Computed values

With r²SCAN, we obtain for the Zr-V-Ga compound Zr3V2Ga4 (space group Pnma, no. 62) an energy above hull of 20 meV/atom, a cohesive energy of 4.76 eV/atom, a states at Fermi level of 0.52 per eV per atom, an unenhanced Sommerfeld coefficient of 11.07 mJ/(mol K²) and a density of 6.91 g/cm³.
With r²SCAN, we obtain for Zr3Ir2CuGa2Al (space group Amm2) an energy above hull of 14 meV/atom, a cohesive energy of 5.75 eV/atom, a states at Fermi level of 0.21 per eV per atom, an unenhanced Sommerfeld coefficient of 4.50 mJ/(mol K²), a density of 9.68 g/cm³ and a formation energy with spin-orbit coupling of -0.807 eV/atom.